{"formula": "inverse Heusler Fe2NiGa", "xc": "DFT-LDA", "E_f [eV atom⁻¹]": -0.19}
{"formula": "InAlBiAs(0 1 2) surface", "sg": "I212121", "xc": "DFT (r2SCAN)", "r²SCAN adsorption energy E_ads of molecularly adsorbed NH3 [eV]": -1.47}
{"formula": "Mg14AlSi", "sg": "P-6m2", "xc": "DFT (r2SCAN)", "R(450 nm) [%]": 87, "R(550 nm) [%]": 87, "R(633 nm) [%]": 86, "R(650 nm) [%]": 86}
{"formula": "MnZrSnO6", "sg": "P42nm", "case": "300 K", "xc": "r²SCAN+U", "lattice thermal conductivity (κl) along [100] [W/m-K]": 15, "lattice thermal conductivity along the b axis [W/m-K]": 15, "c-axis lattice thermal conductivity [W/m-K]": 16}
{"formula": "SrAu4Zn2", "sg": "I4/mmm", "xc": "DFT (r2SCAN)", "remark": "metallic, and in good metals electrons carry most of the heat", "Pugh's ratio B/G": 4.73, "speed of longitudinal sound waves [km/s]": 3.16, "shear-wave speed cs [km/s]": 1.28, "Debye sound velocity vD [km/s]": 1.45, "Debye characteristic temperature [K]": 162, "minimum lattice thermal conductivity κ_min [W/m-K]": 0.45}
{"formula": "Sr2GaGeN", "sg": "P21/m", "case": "holes", "xc": "r²SCAN with spin–orbit coupling", "remark": "The undoped crystal's own electrons and holes change the coefficient by 10 μV/K or more up to 10¹⁸ per cm³ at 300 K, up to 10¹⁹ at 600 K and up to 10²⁰ at 900 K, and the second set's often at heavier doping and lower temperature too. Those values hang on the gap, and on giving electrons and holes the same relaxation time. r2SCAN usually makes a gap too narrow. HSE06 gives these bands a gap of 0.50 eV", "Seebeck coefficient at room temperature and a carrier concentration of 1e+18 cm⁻³ [μV/K]": 372, "Seebeck coefficient at room temperature and a carrier concentration of 1e+19 cm⁻³ [μV/K]": 230, "Seebeck coefficient at room temperature and a carrier concentration of 1e+20 cm⁻³ [μV/K]": 88, "Seebeck coefficient at room temperature and a carrier concentration of 1e+21 cm⁻³ [μV/K]": 15}
{"formula": "Ca2RhPt2", "sg": "Immm", "xc": "DFT (r2SCAN)", "Pt–Pt nearest-neighbor distance [Å]": 2.60, "shortest Rh–Pt distance [Å]": 2.62, "shortest Ca–Pt distance [Å]": 2.95}
{"formula": "Bi2CuNbO6", "sg": "P21/c", "xc": "DFT (r2SCAN)", "mean Bader effective charge QB of Bi [e]": 1.94, "mean Bader effective charge QB of Cu [e]": 0.73, "mean Bader effective charge QB of Nb [e]": 2.84, "mean Bader effective charge QB of O [e]": -1.24}
{"formula": "anatase HfO2", "sg": "I41/amd", "case": "conduction-band electrons", "xc": "HSE06 with spin–orbit coupling", "Seebeck coefficient at 900 K and a carrier concentration of 1e+18 cm⁻³ [μV/K]": -597, "Seebeck coefficient at 900 K and a carrier concentration of 1e+19 cm⁻³ [μV/K]": -399, "Seebeck coefficient at 900 K and a carrier concentration of 1e+20 cm⁻³ [μV/K]": -209, "Seebeck coefficient at 900 K and a carrier concentration of 1e+21 cm⁻³ [μV/K]": -66}
{"formula": "Sr4AsBr5", "sg": "C2/m", "xc": "r²SCAN+rVV10", "DOS effective mass md* of the conduction band [m₀]": 0.89, "effective density of states for electrons at room temperature [cm⁻³]": 2.1e+19, "energy separation between the two lowest conduction bands [eV]": 0.36, "effective hole mass [m₀]": 1.1, "valence-band density-of-states effective mass [m₀]": 2.2, "effective density of states at the valence band edge at room temperature [cm⁻³]": 8.1e+19}
{"formula": "RbCuS", "sg": "Cmcm", "xc": "r²SCAN+rVV10", "cell volume per atom [Å^3/atom]": 29.2}
{"formula": "YZr2N3", "sg": "I4/mmm", "xc": "DFT (r2SCAN)", "modulus of rigidity [GPa]": 159, "Young's modulus (Y) [GPa]": 386, "Poisson ratio (ν)": 0.22, "ρ_calc [g/cc]": 6.77, "bulk modulus of elasticity [GPa]": 226, "universal anisotropy factor AU": 0.08}